r2SCAN+U run on CsFeBP2O8(OH) [P21/c] finished: magnetic moment = 0.00 μB/formula unit
r²SCAN run on Na3SbTe3 [P213, cubic] finished: magnetic moment = 0.00 μB/formula unit
r²SCAN run on Sc4S3 [R-3m] finished: magnetic moment = 0.00 μB/formula unit
r²SCAN run on HfOF [I41md, tetragonal] finished: magnetic moment = 0.00 μB/formula unit
r²SCAN run on SrTiRh [P4/nmm] finished: magnetic moment = 0.00 μB/formula unit
PBE run on GdMg7 [Im-3m] finished: magnetic moment = 7.91 μB/formula unit
rev-vdW-DF2 run on bismuth oxytelluride [I4/mmm, tetragonal] finished: magnetic moment = 0.00 μB/formula unit
r²SCAN run on Ba2Nb2O5 [P4/mmm, tetragonal] finished: magnetic moment = 0.00 μB/formula unit
PBEsol run on NaMoF6 [Fm-3m] finished: magnetic moment = 1.00 μB/formula unit
r2SCAN+U run on SrCo4O8 [C2/m, monoclinic] finished: magnetic moment = 0.00 μB/formula unit
r²SCAN run on ThFeAl4 [Pmma, orthorhombic] finished: magnetic moment = 0.00 μB/formula unit
LAK run on CaZn2P2 [P-3m1, trigonal] finished: magnetic moment = 0.00 μB/formula unit
r²SCAN run on Ba2CdAs2 [Cmc21] finished: magnetic moment = 0.00 μB/formula unit
r²SCAN run on V2AgN [P63/mmc, hexagonal] finished: magnetic moment = 0.00 μB/formula unit
HSE06+D3 run on CsSbO2 [C2/c, monoclinic] finished: magnetic moment = 0.00 μB/formula unit
r2SCAN+U run on Li9Cr2F15 [P-1, triclinic] (remark: the magnetic order is undecided) finished: magnetic moment = 6.00 μB/formula unit